{"compound": "a-Si-Mg-O-N (cation ratio Si:Mg = 64:36, N/(N+O) = 0.29)", "method": "r2SCAN+rVV10", "remark": "a learned potential made the glass", "density [g/cm³]": 2.82}
{"compound": "rhombohedral Na3TaSe3S", "space_group": "R3m, No. 160", "method": "r2SCAN+rVV10", "nearest neighbours (Ta–S) [Å]": 2.27, "nearest neighbours (Ta–Se) [Å]": 2.41, "nearest neighbours (Na–S) [Å]": 2.79}